Crystal; Theory; √⟨u²⟩ per Cartesian component for La at 298 K [Å]; √⟨u²⟩ per Cartesian component for Rh at 298 K [Å]; √⟨u²⟩ per Cartesian component for O at 298 K [Å]
orthorhombic LaO₃Rh; r2SCAN; 0.073; 0.057; 0.083